{"compound": "TiMnRhSi", "space_group": "F-43m", "method": "DFT-PBEsol", "unit cell volume (16 atoms) [Å³]": 198.1}
{"compound": "trigonal Ca2SiO4", "space_group": "P-3m1", "method": "DFT-PBEsol", "unit cell volume [Å³]": 179.9, "number of atoms in the cell": 14}
{"compound": "Fe3PdN", "space_group": "Pm-3m", "method": "DFT-PBE", "volume of the unit cell [Å³]": 57.44, "number of atoms in the cell": 5}
{"compound": "Cu5Zn4Si", "space_group": "I4/mmm", "method": "DFT-r2SCAN", "unit-cell volume (Z = 4) [Å³]": 506.0}
{"compound": "trigonal ordered Mg0.5Cd0.5S0.5Te0.5", "space_group": "P3m1", "method": "revTPSS", "volume of the conventional unit cell [Å³]": 117.6, "number of atoms in the cell": 4, "volume per atom [Å³]": 29.39}
{"compound": "B4SeS3", "space_group": "R-3m", "method": "r2SCAN+rVV10", "volume of the unit cell (hexagonal axes, 48 atoms) [Å³]": 689.8}
{"compound": "hexagonal WMo2N3", "space_group": "P6_3/mmc", "method": "SevenNet-0 (machine-learned potential)", "cell volume (Z = 2) [Å³]": 123.0, "volume per atom [Å³]": 10.25}
{"compound": "orthorhombic VW3", "space_group": "Cmmm", "method": "DFT-PBEsol", "cell volume (Z = 2) [Å³]": 120.5, "volume per atom [Å³]": 15.06}
{"compound": "Ca4TiSn3O12", "space_group": "P-1", "method": "DFT-HSE06", "unit-cell volume (Z = 1) [Å³]": 240.4}
{"compound": "L12 TiIr3", "space_group": "Pm-3m", "method": "DFT-r2SCAN", "unit cell volume [Å³]": 57.10, "number of atoms in the cell": 4}
{"compound": "CaPt2AlSi", "space_group": "P4/nmm", "method": "MS-B86bl", "volume of the unit cell [Å³]": 180.4, "number of atoms in the cell": 10, "volume per atom [Å³]": 18.04}
{"compound": "trigonal InGa4AlP6", "space_group": "P3m1", "method": "DFT-PBEsol", "unit cell volume (Z = 1) [Å³]": 252.0, "volume per atom [Å³]": 21.00}